First-principles data

compound  functional  remark  result
La₀.₇Be₀.₃O₁.₃₅ on SiGe  r2SCAN with hybrid band edges  a learned potential made the glass; this method failed its lab check  electron barrier 2.443 eV; hole barrier 2.351 eV
Ta2Si on 4H-SiC(000-1)  r2SCAN with HSE06 band edges  this method failed its lab check  electron barrier 1.32 eV; hole barrier 1.81 eV
TiSi₂(111) [Fddd] contact to trigonal MgBe₂N₂(101̄1)  r2SCAN+rVV10 with HSE06 band edges  this method failed a lab check: a barrier's change between two metals on one substrate  electron barrier 3.58 eV; hole barrier 1.85 eV
P-421c Pd4S(100) on F-43m BeTe(110)  r2SCAN+rVV10 with HSE06 band edges  this method failed a lab check: a barrier's change between two metals on one substrate  electron barrier 1.61 eV; hole barrier 0.78 eV
orthorhombic NiSi(001) contact to tetragonal CuGaTe₂(110)  r2SCAN+rVV10 with HSE06 band edges  this method failed a lab check: a barrier's change between two metals on one substrate  electron barrier 0.742 eV; hole barrier 0.457 eV
tetragonal Sn(100) contact to cubic BaO(100)  r2SCAN+rVV10 with HSE06 band edges  this method failed a lab check: a barrier's change between two metals on one substrate  electron barrier 1.51 eV; hole barrier 1.71 eV
rock-salt ThSe(100) contact to PbFCl-type LaSF(001)  r2SCAN+rVV10 with HSE06 band edges  this method failed a lab check: a barrier's change between two metals on one substrate  electron barrier -0.28 eV; hole barrier 2.63 eV
Pt2Ga3 on GaN(10-10)  r2SCAN with HSE06 band edges  this method failed its lab check  electron barrier 1.17 eV; hole barrier 1.99 eV
TiSe₂ contact to 1L-WSi₂N₄  r2SCAN+rVV10 with HSE06 band edges  this method failed a lab check: a barrier's change between two contacts, against spectra  electron barrier 2.29 eV; hole barrier 0.399 eV
Au₃Cu/SiGe(110) metal-semiconductor junction  r2SCAN with HSE06 band edges  this method failed its lab check  electron barrier 0.78 eV; hole barrier 0.26 eV
Fe(110) on ZrSiO4(100) (zircon structure)  r2SCAN+rVV10 with HSE06 band edges  -  electron barrier 1.93 eV
P4/mmm NbRu(111) on P-3m1 CaZn2As2(10-11)  r2SCAN+rVV10 with HSE06 band edges  this method failed a lab check: a barrier's change between two metals on one substrate  electron barrier 0.87 eV; hole barrier 0.35 eV
TaC(100) contact to 1L-PtSe₂  r2SCAN+rVV10 with HSE06 band edges  this method failed a lab check: a barrier's change between two contacts, against spectra  electron barrier 0.585 eV; hole barrier 1.156 eV
WC on In2AsP(001)  r2SCAN with HSE06 band edges  this method failed a lab check: a barrier's change between two contacts on one III–V crystal; this method failed a lab check: a barrier's change between two nitrides or other such compounds on Si or Ge  electron barrier -0.10 eV; hole barrier 0.85 eV
P63/mmc C(0001) on Cmcm InPO4(112)  r2SCAN+rVV10 with HSE06 band edges  this method failed a lab check: a barrier's change between two metals on one substrate  electron barrier 0.38 eV; hole barrier 4.15 eV
P-3m1 TiTe2(0001) on F-43m AlP(110)  r2SCAN+rVV10 with HSE06 band edges  this method failed a lab check: a barrier's change between two metals on one substrate  electron barrier 1.06 eV; hole barrier 1.20 eV